Simulation summary

ordered Ba0.875Sr0.125S in #187 / MACE-MPA-0 (machine-learned potential) / unit cell volume 526.1 Å³ / number of atoms in the cell 16
CaB4O7 in #63 / r2SCAN / conventional cell volume (48 atoms) 398.2 Å³
Hg7Zn8MnSe8S8 in R3m / r2SCAN+rVV10 / unit cell volume (hexagonal axes) 2271 Å³ / number of atoms in the cell 96
Ti3SnCN in #164 / r2SCAN / volume of the unit cell (Z = 2) 155.4 Å³
K2MgNiF6 in #123 / r2SCAN+rVV10 / unit cell volume 251.4 Å³ / number of atoms in the cell 20
LiGaSiSe4 in #82 / PBEsol / unit cell volume 338.6 Å³ / number of formula units Z 2
Ag5Sn in #155 / rev-vdW-DF2 / unit cell volume (hexagonal axes, 18 atoms) 337.3 Å³ / volume per atom 18.74 Å³
Mg8Si7PoF48 in #148 / r2SCAN / unit cell volume (hexagonal axes) 2223 Å³ / number of formula units Z 3
Y5Co2Ag in #140 / r2SCAN / unit cell volume (32 atoms) 768.3 Å³
Ga2B3NSb4 in #160 / MACE-MPA-0 (machine-learned potential) / unit-cell volume (hexagonal axes, 30 atoms) 564.7 Å³ / volume per atom 18.82 Å³
HfO2 in #61 / PBEsol / unit cell volume 275.7 Å³ / number of formula units Z 8
Be2HgZn3S6 in #5 / r2SCAN / cell volume 444.9 Å³ / number of formula units Z 2
GaBAs2 in #160 / PBE / volume of the unit cell (hexagonal axes, Z = 3) 225.6 Å³
ThZr3Pt4 in #25 / r2SCAN / volume of the unit cell 164.6 Å³ / number of atoms in the cell 8
Fr2Tl3InCl6 in #38 / r2SCAN / unit cell volume (24 atoms) 908.0 Å³
Ba3Ta2O8 in #166 / r2SCAN / cell volume V (hexagonal axes, Z = 3) 681.7 Å³
La3NbO7 in #63 / HSE06 / volume of the unit cell (44 atoms) 654.0 Å³
PbS2 in #140 / TPSS / cell volume V (Z = 4) 283.3 Å³ / volume per atom 23.61 Å³
TiS in P63/mmc / r2SCAN / cell volume V 59.31 Å³ / number of formula units Z 2 / volume per atom 14.83 Å³
Li4SO3 in #156 / MACE-MPA-0 (machine-learned potential) / cell volume V 80.36 Å³ / number of formula units Z 1 / volume per atom 10.04 Å³
TiBi in #221 / r2SCAN / volume of the conventional unit cell (Z = 1) 43.25 Å³
ZrNbC2 in #160 / TM / unit-cell volume (hexagonal axes) 147.0 Å³ / number of formula units Z 3
Co3Au in #194 / r2SCAN / conventional cell volume 100.6 Å³ / number of formula units Z 2
RbAu in #221 / vdW-DF-C09 / unit cell volume 62.50 Å³ / number of atoms in the cell 2